Simulation summary

crystal & space group & method & upper bound on (BH)_max [kJ/m³] & net spin magnetization [T] \\
\hline
Y3NbCo8 & R3m & r2SCAN+SOC & 48 & 0.50 \\
Pd4Ni5Co2 & No. 12 & r2SCAN+SOC & 122 & 0.78 \\